{"compound": "Mg₂Cd₅FeSn₄O₁₆", "space_group": "C2", "method": "r2SCAN+U", "unit cell volume [Å³]": 733.6, "number of formula units Z": 2}
{"compound": "CdTe", "method": "PET-OMAD-S+D3(BJ) (machine-learned potential)", "unit cell volume (Z = 4) [Å³]": 263.7}
{"compound": "Bi₂HgSe₂Cl₄", "space_group": "Pnnm", "method": "r²SCAN", "unit cell volume [Å³]": 496.8, "number of formula units Z": 2}
{"compound": "C23H11F5O2S2", "space_group": "P-1", "method": "rVV10", "volume of the conventional unit cell [Å³]": 903.6, "number of atoms in the cell": 86}
{"compound": "HgCd₃S₄", "space_group": "R3m", "method": "PET-OMat-S (machine-learned potential)", "cell volume (hexagonal axes) [Å³]": 632.3, "number of formula units Z": 3, "volume per atom [Å³]": 26.35}
{"compound": "VOF", "space_group": "P2₁/c", "method": "r²SCAN", "conventional cell volume (12 atoms) [Å³]": 129.4}
{"compound": "TaWSi4", "space_group": "C2/m", "method": "r²SCAN", "cell volume V (Z = 2) [Å³]": 167.3}
{"compound": "CrFeCoSi", "space_group": "F4̄3m", "method": "r²SCAN", "remark": "doubtful", "unit cell volume (16 atoms) [Å³]": 180.3, "volume per atom [Å³]": 11.27}
{"compound": "Ca₂In₂O₅", "space_group": "Pnma", "method": "r²SCAN", "cell volume [Å³]": 510.8, "number of atoms in the cell": 36}
{"compound": "CsRbMg₂Cl₆", "space_group": "P6̄m2", "method": "MACE-MPA-0 (machine-learned potential)", "cell volume [Å³]": 292.4, "number of atoms in the cell": 10, "volume per atom [Å³]": 29.24}
{"compound": "α-MnTe", "space_group": "P6₃/mmc", "method": "PET-OMat-S (machine-learned potential)", "remark": "not the ground state", "conventional cell volume [Å³]": 93.02, "number of atoms in the cell": 4, "volume per atom [Å³]": 23.25}
{"compound": "Sr₂BiNbSe₆", "space_group": "P4/mmm", "method": "MACE-MPA-0 (machine-learned potential)", "unit cell volume (Z = 1) [Å³]": 308.6}
{"compound": "Y₂InGe₂", "space_group": "P4/mbm", "method": "r²SCAN", "unit cell volume [Å³]": 228.2, "number of formula units Z": 2}
{"compound": "CsRbBr6", "space_group": "R-3m", "method": "r²SCAN", "conventional cell volume (hexagonal axes, 24 atoms) [Å³]": 882.2, "volume per atom [Å³]": 36.76}
{"compound": "Cs₄Pd(PO₄)₂", "space_group": "P1̄", "method": "HSE", "cell volume (15 atoms) [Å³]": 328.2}
{"compound": "CaAg2GeS4", "space_group": "I222", "method": "GGA-PBEsol", "unit cell volume (Z = 2) [Å³]": 335.3}
{"compound": "BaHgSn", "space_group": "P6₃/mmc", "method": "r²SCAN", "unit cell volume (Z = 2) [Å³]": 205.4}
{"compound": "C30H18", "space_group": "P21/c", "method": "HSE06+D3", "cell volume (Z = 2) [Å³]": 900.6}
{"compound": "Hf₃Mo₃Sn₂", "space_group": "R32", "method": "SevenNet-l3i5 (machine-learned potential)", "volume of the unit cell (hexagonal axes, Z = 3) [Å³]": 453.9}
{"compound": "rutile-type ZrO₂", "method": "MACE-MPA-0+D3(BJ) (machine-learned potential)", "unit cell volume [Å³]": 78.84, "number of formula units Z": 2}
{"compound": "α-Sn", "method": "GFN1-xTB (tight binding)", "unit-cell volume [Å³]": 275.5, "number of atoms in the cell": 8}
{"compound": "PmHO", "space_group": "R3̄m", "method": "vdW-DF3-opt2", "volume of the unit cell (hexagonal axes) [Å³]": 253.1, "number of formula units Z": 6}
{"compound": "beta1-Cu3Al", "space_group": "Fm-3m", "method": "r²SCAN", "volume of the conventional unit cell [Å³]": 193.5, "number of formula units Z": 4}
{"compound": "K₃Au₃Sb₂", "space_group": "R3̄m", "method": "PET-MAD-S 1.6 (machine-learned potential)", "conventional cell volume (hexagonal axes) [Å³]": 734.2, "number of atoms in the cell": 24}
{"compound": "rocksalt BaTe", "method": "HSE", "cell volume (Z = 4) [Å³]": 350.0}
{"compound": "Mo₂FeB₂", "space_group": "P4/mbm", "method": "r²SCAN", "cell volume [Å³]": 105.2, "number of formula units Z": 2}
{"compound": "MoSi₇C₈", "space_group": "R3m", "method": "GFN1-xTB (tight binding)", "conventional cell volume (hexagonal axes, Z = 3) [Å³]": 558.2}
{"compound": "FeNiO₂", "space_group": "P4/mmm", "method": "GGA-PBEsol", "unit cell volume (4 atoms) [Å³]": 37.02}
{"compound": "Li₄TaO₄", "space_group": "I4/m", "method": "r²SCAN", "unit cell volume (18 atoms) [Å³]": 190.1}
{"compound": "CsLiMgS₂", "space_group": "I4̄m2", "method": "PBEsol+D3(BJ)", "cell volume (Z = 2) [Å³]": 228.9, "volume per atom [Å³]": 22.89}
{"compound": "TiTa₂Ge₂", "space_group": "P4/mbm", "method": "r²SCAN", "unit cell volume (Z = 2) [Å³]": 162.5}
{"compound": "Sr₃SiO", "space_group": "Pnma", "method": "GGA-PBE", "unit cell volume (Z = 4) [Å³]": 521.0}